MACE-MPA-0 (machine-learned potential) run on NbPd9Au2 (I4/mmm, No. 139) finished: unit cell volume = 767.1 Å³, number of formula units Z = 4
r²SCAN+U run on MnAs2O4 (I-4) finished: unit cell volume = 534.0 Å³, number of atoms in the cell = 28, volume per atom = 19.07 Å³
AM05 run on RhCu2Ga (P4/mmm, No. 123) finished: unit cell volume (Z = 1) = 49.95 Å³
GGA-PBEsol run on Sb2Se3 (antimony(III) selenide) (P61, No. 169) finished: unit cell volume (30 atoms) = 907.3 Å³, volume per atom = 30.24 Å³
r²SCAN run on ilmenite-type magnesium metastannate finished: unit cell volume (hexagonal axes, Z = 6) = 338.6 Å³
r²SCAN+SOC run on ScZrP2 (P4/mmm) finished: unit cell volume = 74.34 Å³, number of atoms in the cell = 4
r²SCAN+SOC run on CaZn3Al4 (P4/mmm, No. 123) finished: unit cell volume (8 atoms) = 147.3 Å³
r²SCAN run on Ba2HfTaO6 (P4/mmm, No. 123) finished: unit cell volume (Z = 1) = 141.3 Å³, volume per atom = 14.13 Å³
r²SCAN run on Na4SrCS (P-6m2) finished: unit cell volume (Z = 1) = 163.6 Å³, volume per atom = 23.37 Å³
r²SCAN run on cubic perovskite caesium cadmium fluoride finished: unit cell volume (5 atoms) = 90.37 Å³, volume per atom = 18.07 Å³
r²SCAN+U run on Cs2FeO(SO4)F (P21/m, No. 11) finished: unit cell volume = 361.4 Å³, number of formula units Z = 2
r²SCAN run on TiCrB4 (P6/mmm) finished: unit cell volume (Z = 2) = 95.55 Å³
GGA-PBEsol run on cubic lithium sulphide finished: unit cell volume (12 atoms) = 180.7 Å³, volume per atom = 15.06 Å³
r²SCAN run on CsThIr4Ge4 (P4mm) finished: unit cell volume (Z = 1) = 220.7 Å³
GGA-PBEsol run on ScPtZn (P-62m, No. 189) finished: unit cell volume = 152.1 Å³, number of formula units Z = 3
r²SCAN run on Ti23N30 (C2/m, No. 12) finished: unit cell volume = 1116 Å³, number of formula units Z = 2
rev-vdW-DF2 run on WNbS2Se2 (P3m1, No. 156) finished: unit cell volume = 119.2 Å³, number of formula units Z = 1, volume per atom = 19.86 Å³
r²SCAN+rVV10 run on BeTe (beryllium telluride) (P42/mnm, No. 136) finished: unit cell volume = 188.9 Å³, number of atoms in the cell = 8
vdW-DF-cx run on CaSnBr4 (C2/m, No. 12) finished: unit cell volume = 397.5 Å³, number of atoms in the cell = 12
r²SCAN+rVV10 run on InSeCl (P21/c) finished: unit cell volume (Z = 4) = 317.6 Å³
PET-OMat-S+D3(BJ) (machine-learned potential) run on AlSb (aluminium antimonide) (F-43m, No. 216) finished: unit cell volume = 233.1 Å³, number of formula units Z = 4, volume per atom = 29.13 Å³
r²SCAN run on TaFe2 (Fd-3m, No. 227) finished: unit cell volume (Z = 8) = 322.0 Å³
GFN1-xTB (tight binding) run on Al3P2As (Imm2, No. 44) finished: unit cell volume (Z = 2) = 257.1 Å³
GGA-PBEsol run on Mn2SSe (R-3m) finished: unit cell volume (hexagonal axes) = 205.1 Å³, number of atoms in the cell = 12, volume per atom = 17.09 Å³
rev-vdW-DF2 run on WMoS4 (P-3m1, No. 164) finished: unit cell volume = 215.4 Å³, number of formula units Z = 2
r²SCAN run on Cs2H2FI3 (Fmm2, No. 42) finished: unit cell volume = 1280 Å³, number of atoms in the cell = 32
GGA-PBE run on CaPbTi2O6 (Amm2, No. 38) finished: unit cell volume (Z = 2) = 265.3 Å³
r²SCAN+D3(BJ) run on NbSe2 (niobium(IV) selenide) (C2/m, No. 12) finished: unit cell volume = 130.9 Å³, number of atoms in the cell = 6
r²SCAN run on Ag5Au3 (Cmmm, No. 65) finished: unit cell volume = 277.8 Å³, number of formula units Z = 2, volume per atom = 17.36 Å³
LDA run on Sn4Se3S3 (P2/m) finished: unit cell volume = 230.7 Å³, number of atoms in the cell = 10
GGA-PBEsol run on Y3GaC (Pm-3m, No. 221) finished: unit cell volume (Z = 1) = 111.1 Å³
WC run on NaCu2PSe4 (I-42m) finished: unit cell volume (Z = 2) = 353.2 Å³, volume per atom = 22.07 Å³